First-principles data

[r²SCAN] cubic MgPtH₆ [Fm-3m, cubic]: density = 4.29 g/cm³, energy above competing phases = 123 meV/atom, cohesive energy = 2.78 eV/atom
[PBEsol] TaAl [P4/mmm]: elastic constant C44 = 114.7 GPa
[r²SCAN] rhombohedral LiNiAs [R-3m, rhombohedral]: volume = 15 Å³/atom
[HSE06] SrPtS [Pnma]: calculated least direct gap = 1.24 eV
[PBEsol] tetragonal ordered Ga₀.₇₅Al₀.₂₅N [I-42m, tetragonal]: lowest optical phonon at the zone centre (negative if imaginary) = 201.6 cm⁻¹, mean lattice thermal conductivity at 300 K = 112.3 W/(m K), lattice thermal conductivity across the c axis at 300 K = 114.1 W/(m K), lattice thermal conductivity along the c axis at 300 K = 108.7 W/(m K), mean lattice thermal conductivity at 300 K with a single isotope of each element = 122.3 W/(m K)
[r²SCAN] cubic NiRuBe₂ [Fm-3m, cubic]: density = 7.63 g/cm³, cohesive energy = 4.98 eV/atom, states at Fermi level = 0.48 per eV per atom
[PET-OMAD-S (machine-learned potential)] ZnSe [Fm-3m]: formation energy = -0.4 eV/atom; vs expt.: ZnSe (zincblende, F-43m): formation enthalpy -163.2 kJ/mol (300 K)
[Stillinger-Weber (force field)] monoclinic ordered Hg₀.₅Zn₀.₅S [Cm, monoclinic], +3% uniaxial strain along [010]: energy relative to the unstrained cell = 5.284 meV/atom, uniaxial stress, positive in tension = 2.519 GPa
[HSEsol] trigonal Al₆C₃SeS₂ [P31m, trigonal], (10-10) face, 5.2 Å film: calculated band gap = 1.5 eV
[vdW-DF-cx] tetragonal BaPbHf₂O₆ [P4/mmm, tetragonal]: calculated band gap = 3.4 eV
[r²SCAN] tetragonal LaPd₂Si₂ [I4/mmm, tetragonal]: formation energy = -0.9 eV/atom
[r2SCAN+rVV10] cubic KBaGdWO₆ [F-43m, cubic]: bulk modulus = 148 GPa
[GFN1-xTB (tight binding)] 6H-SiC, +1.5% uniaxial strain along [0001]: calculated band gap = 2.2 eV; vs expt.: unstrained SiC (α (mainly 6H), P63mc): band gap 2.86 eV (298 K)
[PBE] monoclinic PON [C2, monoclinic]: density = 1.81 g/cm³, energy above competing phases = 19 meV/atom, cohesive energy = 5.04 eV/atom
[r2SCAN+U] triclinic Mn₂VO₆ [P-1, triclinic]: largest atomic moment = 3.32 μB, magnetisation = 0.00 T, lead of parallel spins over the best other order = -3 meV per magnetic atom
[r2SCAN+rVV10] trigonal Ni₂OF₂ [P-3m1, trigonal]: net magnetic moment = 0.0 μB/atom